Computed values

According to r²SCAN+rVV10, monoclinic Cr<sub>2</sub>NbSe<sub>6</sub> [C2/m, No. 12] has an energy cost of exfoliation per unit area (ΔE<sub>exf</sub>) of 21.0 meV Å⁻², an E<sub>exfol</sub>/atom of 74 meV atom⁻¹, an exfoliation energy relative to a lower-energy bulk stacking of 24.2 meV Å⁻², a monolayer DOS at E<sub>F</sub> of 0.31 per eV per atom and a work function W of the 2D sheet of 5.84 eV.
According to r²SCAN+rVV10, cubic ordered In<sub>0.875</sub>Al<sub>0.125</sub>P [F-43m, No. 216] has a mean CLTE (100 K) of 0.8 ppm/K, a mean CLTE (200 K) of 3.4 ppm/K, a mean CLTE (300 K) of 4.4 ppm/K, a mean CLTE (400 K) of 4.8 ppm/K, a mean CLTE (500 K) of 5.0 ppm/K and a mean CLTE (700 K) of 5.2 ppm/K.
According to AMSET (on r²SCAN's bands), SbAsSe3 [Pnma] has an electron mobility in the cell of 174.3 cm²/(V s) and a μ<sub>p</sub> in the cell of 16.2 cm²/(V s).
According to r²SCAN+rVV10, PdScTe3 [P63/mmc] has a magnetization M of 0.00 Bohr magnetons per atom.
At the r2SCAN level, PbHfS3 [Pnma] shows a computed direct band gap of 1.73 eV and a computed band gap with SOC of 1.65 eV.
At the r2SCAN level, tetragonal TlCu<sub>2</sub>Se<sub>2</sub> [I4/mmm, No. 139] shows a r2SCAN logarithmically averaged phonon energy ħω_log of 9.2 meV and an electron–phonon coupling constant times mean square phonon energy of 48 meV².
At the r²SCAN with HSE06 band edges level, Al<sub>Mg</sub> in tetragonal Mg<sub>2</sub>HgCdS<sub>4</sub> [I-42m, No. 121] (in the growth that favours it most) shows a ΔE<sub>f</sub>(q = +1) with the Fermi energy at the VBM of -1.55 eV, a ΔE<sub>f</sub>(q = 0) with the Fermi energy at the VBM of 0.99 eV and a ΔE<sub>f</sub>(q = -1) with the Fermi energy at the VBM of 4.15 eV.
According to r²SCAN shifted to the HSE06 gap + SOC, monoclinic Na<sub>5</sub>NpO<sub>6</sub> [C2/m, No. 12] has a n<sub>∞</sub> of 1.85, an electronic dielectric constant of 3.44, a refractive index at 589 nm of 1.91, an optical anisotropy Δn in the long-wavelength limit of 0.007, a birefringence at 589 nm of 0.004 and an Abbe number of 16.